formula & space group & functional & result \\
\hline
Cl4 Li1 Mn1 Na1 & Imma & r2SCAN+U & average Bader volume per Na atom 8.6 Å^3; average Bader volume per Li atom 4.0 Å^3; average Bader volume per Mn atom 11.6 Å^3; average Bader volume per Cl atom 33.0 Å^3 \\
Pd1 Se4 Th2 & Fdd2 & r2SCAN+rVV10 & average Bader volume per Pd atom 21.2 Å^3; average Bader volume per Th atom 21.1 Å^3; average Bader volume per Se atom 28.6 Å^3 \\
Cr1 Hf6 In2 & P-62m & r²SCAN & average Bader volume per Hf atom 19.1 Å^3; average Bader volume per Cr atom 21.2 Å^3; average Bader volume per In atom 28.1 Å^3 \\
Bi1 C2 Li1 O6 & R-3 & r²SCAN & average Bader volume per Li atom 3.1 Å^3; average Bader volume per Bi atom 17.5 Å^3; average Bader volume per C atom 3.1 Å^3; average Bader volume per O atom 13.8 Å^3 \\
Hf4 Mn1 N5 & I4/m & r²SCAN & average Bader volume per Mn atom 9.5 Å^3; average Bader volume per Hf atom 10.9 Å^3; average Bader volume per N atom 12.3 Å^3 \\
tetragonal Mn2NiGa & - & r²SCAN & average Bader volume per Mn atom 11.9 Å^3; average Bader volume per Ni atom 13.4 Å^3; average Bader volume per Ga atom 14.0 Å^3 \\
Cr2 Na2 Se6 Sn1 & C2/m & r²SCAN & average Bader volume per Na atom 9.9 Å^3; average Bader volume per Cr atom 10.8 Å^3; average Bader volume per Sn atom 16.5 Å^3; average Bader volume per Se atom 33.2 Å^3 \\
Ag1 Ir1 La2 & P21/m & r²SCAN & average Bader volume per La atom 23.9 Å^3; average Bader volume per Ir atom 29.6 Å^3; average Bader volume per Ag atom 30.2 Å^3 \\